{"compound": "CaPtAl2", "space_group": "Cmcm", "method": "HSE06 hybrid DFT", "unit cell volume (16 atoms) [Å³]": 320.2}
{"compound": "monoclinic ordered In0.25Ga0.75N", "space_group": "Cm", "method": "GGA-PBE", "unit cell volume [Å³]": 207.3, "number of atoms in the cell": 16, "volume per atom [Å³]": 12.96}